Calculated properties

| compound | space group | theory | result |
|---|---|---|---|
| KNiF4 | R-3 | r2SCAN+U | unit cell volume (hexagonal axes) 745.2 Å³; number of atoms in the cell 54 |
| SiSnO4 | Cmmm | DFT (PBE) | unit cell volume 122.7 Å³; number of formula units Z 2 |
| SrO2 | Pa-3 | DFT (r2SCAN) | unit cell volume 191.7 Å³; number of formula units Z 4; volume per atom 15.98 Å³ |
| Pt5Ge | C2/m | DFT (r2SCAN) | unit cell volume 367.7 Å³; number of atoms in the cell 24 |
| MgSeO4·2H2O | R3 | DFT (r2SCAN) | unit cell volume (hexagonal axes) 2123 Å³; number of formula units Z 18 |
| Cs2ZnCl5 | P4/mmm | DFT (r2SCAN) | unit cell volume (Z = 1) 259.0 Å³ |
| PbSe | Pm-3m | r2SCAN+rVV10 | unit cell volume (Z = 1) 52.28 Å³; volume per atom 26.14 Å³ |
| RbFeMo2O8 | P-3m1 | DFT (PBEsol) | unit cell volume 209.3 Å³; number of formula units Z 1; volume per atom 17.44 Å³ |
| YRh2Ge2 | I4/mmm | DFT (r2SCAN) | unit cell volume (Z = 2) 174.1 Å³; volume per atom 17.41 Å³ |
| MgTi2O5 | Cmc21 | SevenNet-l3i5 (machine-learned potential) | unit cell volume 374.3 Å³; number of formula units Z 4; volume per atom 11.70 Å³ |
| CoBiAs | P21/c | DFT (r2SCAN) | unit cell volume (12 atoms) 226.4 Å³ |
| MgAl2O4 | P4122 | DFT (r2SCAN) | unit cell volume (28 atoms) 258.7 Å³; volume per atom 9.240 Å³ |
| HoCl2F | C2/c | r2SCAN+rVV10 | unit cell volume (16 atoms) 317.6 Å³ |
| SnTiO2 | P-6 | DFT (PBE) | unit cell volume (Z = 3) 175.9 Å³ |
| SnZn4SSe4 | C2/m | PET-OMat-S (machine-learned potential) | unit cell volume 417.4 Å³; number of formula units Z 2; volume per atom 20.87 Å³ |
| CsAgPbF6 | P312 | AM05 | unit cell volume 206.7 Å³; number of atoms in the cell 9; volume per atom 22.96 Å³ |